Simulation summary

Q: What does r2SCAN+U give for nickel palladium oxide (NiPd$_{2}$O$_{3}$) in Ama2?
A: The conventional cell volume is 287.0 Å³ and the number of formula units Z is 4.